Compound & Symmetry & Case & Theory & Remark & Result \\
\hline
MoLa2CaO6 & P21/c & - & r2SCAN+U & - & largest spin moment within a sphere 1.10 μB; best other order less best altermagnet -1.5 meV per magnetic atom \\
Sc2TeS2 & Immm & conduction electrons & r2SCAN + SOC & The undoped crystal's own electrons and holes change the coefficient by 10 μV/K or more up to 10¹⁸ per cm³ at 900 K, and the second set's often at heavier doping and lower temperature too. Those values hang on the gap, and on giving electrons and holes the same relaxation time. r2SCAN usually makes a gap too narrow. HSE06 gives these bands a gap of 1.43 eV & highest power factor over relaxation time (300 K) 9.2 ×10¹⁰ W/(m K² s); highest power factor over relaxation time (600 K) 28 ×10¹⁰ W/(m K² s); highest power factor over relaxation time (900 K) 52 ×10¹⁰ W/(m K² s) \\